Q: What does r2SCAN give for Zr6C2O3N (space group C2/m)?
A: The unit-cell volume (Z = 2) is 299.5 Å³ and the volume per atom is 12.48 Å³.

Task: estimate the optB88-vdW result for AlIn2P2As (space group P3m1).
Answer: conventional cell volume (Z = 1) 155.4 Å³

Q: What does r2SCAN+rVV10 give for CaAl2C2 (space group P-3m1)?
A: The volume of the conventional unit cell is 64.50 Å³, the number of formula units Z is 1 and the volume per atom is 12.90 Å³.

Task: estimate the SevenNet-0 (machine-learned potential) result for InAlO3 (space group Cc).
Answer: cell volume V 310.1 Å³ and number of formula units Z 4

Task: estimate the r2SCAN+rVV10 result for CuAgSF6 (space group P1).
Answer: volume of the conventional unit cell 978.5 Å³, number of formula units Z 8 and volume per atom 13.59 Å³

Q: What does PBEsol give for ScPt2Si (space group Cmcm)?
A: The unit cell volume (Z = 4) is 249.9 Å³.

Q: What does PET-OMat-S (machine-learned potential) give for HfTi3CrN5 (space group I4mm)?
A: The unit-cell volume (Z = 2) is 200.0 Å³ and the volume per atom is 9.998 Å³.

Task: estimate the EAM (force field) result for AuNi (space group R-3m).
Answer: volume of the conventional unit cell (hexagonal axes, 6 atoms) 85.64 Å³ and volume per atom 14.27 Å³

Task: estimate the PBEsol result for Al4InPAs4 (space group Imm2).
Answer: unit cell volume (20 atoms) 467.1 Å³

Q: What does PBEsol give for ordered Al0.75Ga0.25Se (space group I-42m)?
A: The volume of the conventional unit cell is 351.0 Å³ and the number of atoms in the cell is 16.

Task: estimate the HSEsol result for Nb3Na3Se2S4 (space group P-62m).
Answer: unit cell volume (12 atoms) 217.6 Å³

Q: What does r2SCAN give for Pt6NiI14 (space group Cmce)?
A: The volume of the conventional unit cell is 3095 Å³ and the number of formula units Z is 4.

Q: What does r2SCAN give for SrNi2BiP (space group I4mm)?
A: The volume of the unit cell (10 atoms) is 202.7 Å³.

Task: estimate the rVV10 result for O (space group C2/c).
Answer: unit cell volume (16 atoms) 205.2 Å³

Task: estimate the PBEsol result for NbRuSr2O6 (space group I4/m).
Answer: cell volume (Z = 2) 247.5 Å³ and volume per atom 12.37 Å³

Task: estimate the rev-vdW-DF2 result for Ca2SbI (space group R3m).
Answer: unit cell volume (hexagonal axes, 12 atoms) 417.5 Å³